First-principles data

Calculations on WRu2Cu [P4/mmm] with r2SCAN yield an energy of formation of 0.24 eV per atom.
Calculations on tetragonal K4NaCuO2S [P4/mmm] with r2SCAN+rVV10 yield a mean Bader charge (K) of 0.77 e, a mean Bader charge (Na) of 0.86 e, a mean Bader charge (Cu) of 0.31 e, a mean Bader charge (O) of -1.35 e and a mean Bader charge (S) of -1.56 e.
With r2SCAN+rVV10, we obtain for monoclinic LiIn2PaTe4 [P2/m] a field gradient Vzz (Li) of 0.01 ×10²¹ V/m².
Calculations on orthorhombic Mg2VO3 [Pmma] with r2SCAN+U yield a volume of 9.6 Å³ per atom.
With r2SCAN, we obtain for cubic Na6CdF8 [Fm-3m] a distance to the next valence band of 0.00 eV.
With r2SCAN with HSE06 band edges, we obtain for the Co_Mg defect in antifluorite dimagnesium germanide [Fm-3m] a transition level above valence band (0/-1) of 0.22 eV and a transition level below conduction band (0/-1) of 0.29 eV.
With r2SCAN, we obtain for a random substitutional alloy of CaSn0.25Zr0.75O3 [Pnma] a mixing energy of -2.5 meV/atom, an interaction parameter of -0.067 eV per shared site, a density of 4.84 g/cm³ and a volume above Vegard's law of 0.1 %.
With PET-OMat-S (machine-learned potential), we obtain for orthorhombic Sn3SeS [Cmcm] a lowest optical phonon at the zone centre (negative if imaginary) of -58.91 cm⁻¹.
With r2SCAN, we obtain for monoclinic Ca3NiPd [P21/m] a plasma frequency of 2.57 eV, a rms Fermi velocity of 3.48 ×10⁵ m/s, a resistivity times mean free path of 28.9 ×10⁻¹⁶ Ω m², a lowest plasma frequency of 2.40 eV, a highest plasma frequency of 2.74 eV and a resistivity times mean free path along best axis of 22.5 ×10⁻¹⁶ Ω m².
With PBEsol, we obtain for Cs3RbN6Br2 [P4] a lowest optical phonon at the zone centre (negative if imaginary) of 40.95 cm⁻¹, a mean electronic relative permittivity of 2.902, a long-wavelength refractive index (mean over directions) of 1.704 and a birefringence (extraordinary less ordinary index) of -0.111.
With r2SCAN, we obtain for orthorhombic ScZr6Co2 [Immm] an electrons per atom (filled shells, Sc 3d) of 1.8, a band centre from the Fermi level (filled shells, Sc 3d) of -1.05 eV, an electrons per atom (filled shells, Zr 4d) of 3.1, a band centre from the Fermi level (filled shells, Zr 4d) of -1.58 eV, an electrons per atom (filled shells, Co 3d) of 7.9 and a band centre from the Fermi level (filled shells, Co 3d) of -2.00 eV.
Calculations on orthorhombic potassium calcium bromide (KCaBr3) [Pnma] with r2SCAN+rVV10 yield a density of 3.27 g/cm³, an energy above competing phases of 9 meV/atom and a cohesive energy of 3.71 eV/atom.
Calculations on Pna21 CdP2(100) on Ia-3 Y2O3(110) with r2SCAN+rVV10 yield a work of separation of 1.02 J/m², a shortest distance across of 2.24 Å and an interface dipole of 1.47 eV.
With r2SCAN, we obtain for LiOsO2F2 [P21/c] a volume of 10.7 Å³ per atom.
With r2SCAN, we obtain for tetragonal Ag5ScF8 [I-4] an elastic constant (C11) of 92.3 GPa, an elastic constant (C12) of 72.3 GPa, an elastic constant (C13) of 74.8 GPa, an elastic constant (C33) of 118 GPa, an elastic constant (C44) of 4.3 GPa and an elastic constant (C66) of 8.1 GPa.
With r2SCAN + spin-orbit coupling, we obtain for WMo3Te2Se6 [P3m1] (remark: The undoped crystal's own electrons and holes change the coefficient by 10 μV/K or more up to 10¹⁸ per cm³ at 600 K and up to 10²⁰ at 900 K, and the second set's often at heavier doping and lower temperature too. Those values, of which some even have their sign reversed, hang on the gap, and on giving electrons and holes the same relaxation time. r2SCAN usually makes a gap too narrow. HSE06 gives these bands a gap of 0.83 eV) a undoped Seebeck coefficient (300 K) of -119 μV/K, a undoped Seebeck coefficient (600 K) of -131 μV/K and a undoped Seebeck coefficient (900 K) of -130 μV/K.
Calculations on monoclinic NiV2Se6 [C2/m] with r2SCAN+rVV10 yield a states at the Fermi level per eV per atom of its element (Ni 3d) of 0.30, a states at the Fermi level per eV per atom of its element (V 3d) of 0.57 and a states at the Fermi level per eV per atom of its element (Se 4p) of 0.14.
Calculations on tetragonal MgZn3Te4 [I-42m] with r2SCAN+rVV10 and r2SCAN yield a mean longitudinal polar phonon of 27 meV.
With r2SCAN, we obtain for cubic Sc6Sn2O [Fm-3m] (partner: Mg(0001)) a work of adhesion to Mg(0001) by r2SCAN of 1.60 J/m² and a wetting ratio with Mg(0001) by r2SCAN of 1.311.
Calculations on orthorhombic Ba2MnSbSe5 [Cmc21] with r2SCAN+rVV10 yield a resistivity times mean free path along worst axis of 424 ×10⁻¹⁶ Ω m² and a spin polarisation of current of 97 %.
Calculations on Fm-3m Mg2Ge(111) on R-3m Th3N4(0001) with r2SCAN+rVV10 with HSE06 band edges yield a valence offset (film less substrate) of 1.60 eV and a conduction offset (film less substrate) of -0.22 eV.
With r2SCAN, we obtain for tetragonal Ag2Cu2O3 [I41/amd] a rms displacement along one axis at 298 K (Ag) of 0.134 Å, a rms displacement along one axis at 298 K (Cu) of 0.096 Å and a rms displacement along one axis at 298 K (O) of 0.109 Å.
Calculations on orthorhombic K3NbO(AsO4)2 [Pnma] with r2SCAN yield an energy above hull of 0.0 meV/atom, a cohesive energy of 4.75 eV/atom and a density of 3.48 g/cm³.
Calculations on monoclinic LaCuSe2 [P2/m] with r2SCAN+rVV10 yield an electrons per atom (filled shells, La 5d) of 1.9, an electrons per atom (filled shells, La 4f) of 0.2, a band centre from the valence band top (filled shells, La 4f) of -1.42 eV, an electrons per atom (filled shells, Cu 3d) of 9.7, a band centre from the valence band top (filled shells, Cu 3d) of -1.81 eV and an electrons per atom (filled shells, Se 4p) of 4.7.